| Crystal | Space group | Theory | Refractive index in the long-wavelength limit | Optical permittivity ε_opt | n(589 nm) | Long-wavelength refractive-index anisotropy | Optical birefringence at 589 nm | Vd |
|---|---|---|---|---|---|---|---|---|
| Hf2ON2 | P1, #1 | r2SCAN shifted to the HSE06 gap | 2.48 | 6.13 | 2.57 | 0.034 | 0.040 | 21 |